Simulation summary

crystal & symmetry & case & method & remark & result \\
\hline
cubic titanium(IV) sulfide & - & n-type carriers & r2SCAN+SOC & The undoped crystal's own electrons and holes change the coefficient by 10 μV/K or more up to 10¹⁹ per cm³ at 300 K, up to 10²⁰ at 600 K and up to 10²⁰ at 900 K, and the second set's often at heavier doping and lower temperature too. Those values, of which some even have their sign reversed, hang on the gap, and on giving electrons and holes the same relaxation time. r2SCAN usually makes a gap too narrow. HSE06 gives these bands a gap of 0.23 eV & Seebeck coefficient at room temperature and a carrier concentration of 1e+18 cm⁻³ -19 uV/K; Seebeck coefficient at room temperature and a carrier concentration of 1e+19 cm⁻³ -55 uV/K; Seebeck coefficient at room temperature and a carrier concentration of 1e+20 cm⁻³ -80 uV/K; Seebeck coefficient at room temperature and a carrier concentration of 1e+21 cm⁻³ -34 uV/K \\
Ca4GeP4 & P42/nmc & holes & HSE06+SOC & - & Seebeck coefficient at room temperature and a carrier concentration of 1e+18 cm⁻³ 551 uV/K; Seebeck coefficient at room temperature and a carrier concentration of 1e+19 cm⁻³ 356 uV/K; Seebeck coefficient at room temperature and a carrier concentration of 1e+20 cm⁻³ 176 uV/K; Seebeck coefficient at room temperature and a carrier concentration of 1e+21 cm⁻³ 57 uV/K \\
MgZn$_{4}$O$_{5}$ & P3m1 & n-type carriers & r2SCAN+SOC & - & Seebeck coefficient at room temperature and a carrier concentration of 1e+18 cm⁻³ -326 uV/K; Seebeck coefficient at room temperature and a carrier concentration of 1e+19 cm⁻³ -146 uV/K; Seebeck coefficient at room temperature and a carrier concentration of 1e+20 cm⁻³ -28 uV/K \\
α-AuSe & C2/m & holes & r2SCAN+SOC & The undoped crystal's own electrons and holes change the coefficient by 10 μV/K or more up to 10²¹ per cm³ at 300 K, up to 10²¹ at 600 K and up to 10²¹ at 900 K, and the second set's often at heavier doping and lower temperature too. Those values, of which some even have their sign reversed, hang on the overlap, and on giving electrons and holes the same relaxation time. r2SCAN can close a real gap. HSE06 gives these bands no gap & Seebeck coefficient at room temperature and a carrier concentration of 1e+20 cm⁻³ -4 uV/K; Seebeck coefficient at room temperature and a carrier concentration of 1e+21 cm⁻³ 1 uV/K \\
Cs$_{2}$Mg(H$_{2}$P$_{2}$O$_{7}$)$_{2}$·2H$_{2}$O & P$\bar{1}$ & p-type conduction & HSE06+SOC & The holes are so heavy that they may hop rather than move in bands, which the calculation assumes & Seebeck coefficient at room temperature and a carrier concentration of 1e+18 cm⁻³ 782 uV/K; Seebeck coefficient at room temperature and a carrier concentration of 1e+19 cm⁻³ 583 uV/K; Seebeck coefficient at room temperature and a carrier concentration of 1e+20 cm⁻³ 384 uV/K; Seebeck coefficient at room temperature and a carrier concentration of 1e+21 cm⁻³ 181 uV/K \\
brannerite-type magnesium metavanadate & C2/m & n-type carriers & r2SCAN+SOC & - & Seebeck coefficient at room temperature and a carrier concentration of 1e+18 cm⁻³ -778 uV/K; Seebeck coefficient at room temperature and a carrier concentration of 1e+19 cm⁻³ -579 uV/K; Seebeck coefficient at room temperature and a carrier concentration of 1e+20 cm⁻³ -382 uV/K; Seebeck coefficient at room temperature and a carrier concentration of 1e+21 cm⁻³ -189 uV/K \\
BaPtTeO$_{6}$ & P312 & n-type carriers & HSE06+SOC & - & Seebeck coefficient at room temperature and a carrier concentration of 1e+18 cm⁻³ -558 uV/K; Seebeck coefficient at room temperature and a carrier concentration of 1e+19 cm⁻³ -362 uV/K; Seebeck coefficient at room temperature and a carrier concentration of 1e+20 cm⁻³ -184 uV/K; Seebeck coefficient at room temperature and a carrier concentration of 1e+21 cm⁻³ -92 uV/K \\
SrTiGe$_{2}$O$_{7}$ & C2 & p-type conduction & r2SCAN+SOC & - & Seebeck coefficient at room temperature and a carrier concentration of 1e+18 cm⁻³ 666 uV/K; Seebeck coefficient at room temperature and a carrier concentration of 1e+19 cm⁻³ 469 uV/K; Seebeck coefficient at room temperature and a carrier concentration of 1e+20 cm⁻³ 276 uV/K; Seebeck coefficient at room temperature and a carrier concentration of 1e+21 cm⁻³ 122 uV/K \\